{"compound": "Ba₃(BO₃)As", "space_group": "P6₃/mmc, No. 194", "system": "temperature: 300", "method": "Boltzmann equation in the hybrid HSE06", "average lattice thermal conductivity at room temperature from the Boltzmann transport equation (HSE06) [W/(m K)]": 1.43, "lattice thermal conductivity along the least conductive direction at room temperature (BTE, HSE06) [W/(m K)]": 1.18, "κL anisotropy (max/min) at room temperature from the HSE06 phonon BTE": 1.32, "average phonon linewidth as a percentage of frequency at room temperature from a BTE calculation at the HSE06 level [%]": 4.35, "coherence fraction κC/κL at room temperature (HSE06, BTE) [%]": 9.93}